Simulation summary

| Formula | Space group | Method | Result |
|---|---|---|---|
| NaInBr3 | R-3 | optB86b-vdW | unit cell volume (hexagonal axes) 941.4 Å³; number of formula units Z 6; volume per atom 31.38 Å³ |
| intermetallic Y3Sc4Ga4 | Immm | r2SCAN | unit cell volume (22 atoms) 513.7 Å³ |
| Ga3AlAs2N2 | Pm | PET-OMAD-S (machine-learned potential) | unit cell volume 129.2 Å³; number of formula units Z 1 |
| OsSi2 | Cmce | r2SCAN | unit cell volume 677.8 Å³; number of atoms in the cell 48 |
| lanthanum rhodium silicide (LaRh2Si2) | I4/mmm | PBEsol | unit cell volume (Z = 2) 172.4 Å³; volume per atom 17.24 Å³ |
| intermetallic SrNiCuZn | R3m | PBEsol | unit cell volume (hexagonal axes) 232.6 Å³; number of atoms in the cell 12; volume per atom 19.38 Å³ |
| vanadium niobium nitride (V2NbN3) | P-3m1 | PET-OMat-S (machine-learned potential) | unit cell volume (Z = 1) 57.24 Å³ |
| CuTi2SbO6 | P-1 | r²SCAN+rVV10 | unit cell volume 259.8 Å³; number of atoms in the cell 20 |
| ordered Ba0.5Ca0.5O2 | Cmmm | SevenNet-0 (machine-learned potential) | unit cell volume 181.8 Å³; number of atoms in the cell 12 |
| intermetallic Ti15Ga5Sn4 | Ima2 | r2SCAN | unit cell volume (Z = 4) 1667 Å³ |
| PdP2O6 | Pmna | N12 | unit cell volume (Z = 2) 258.4 Å³ |
| SnBr2 | P42/mnm | r2SCAN | unit cell volume 219.3 Å³; number of formula units Z 2 |